formula; space group; theory; result
Al1 Co1 Ru1 V1; #216; DFT (r2SCAN); "Al 3p electron count per atom (filled states) 2.4; centroid of the occupied Al 3p PDOS (EF = 0) -3.84 eV"
HfGeTe4(010)/GaAs(110); -; r2SCAN+rVV10 with HSE06 band edges; "valence band step from GaAs to HfGeTe4 0.0125 eV; conduction band step from GaAs to HfGeTe4 -0.641 eV"
VRuIr6; P4/mmm; DFT (r2SCAN); "reflectance at 450 nm 71 %; reflectance at 550 nm 70 %; reflectance at 633 nm 69 %; reflectance at 650 nm 69 %"
F12 Na1 Tl2 V3; #166; hybrid DFT (HSE06); theoretical bandgap energy 3.0 eV